DFT results

MgB2C2 [Pnnm], at 15 GPa by r²SCAN => unit cell dimension a 4.502 Å, unit-cell edge length b 6.751 Å, c lattice constant 2.726 Å, calculated density 2.804 g/cm^3, avg. NN distance r_NN 1.688 Å, shortest center-to-vertex distance in the Mg coordination polyhedron 2.252 Å